Calculated properties

We ran DFT (PBEsol) on monoclinic Ga₅In₃N₅As₃ (space group Pm) and found that its N(E) within ~0.4 eV of E_F is 0.200 states/eV per atom.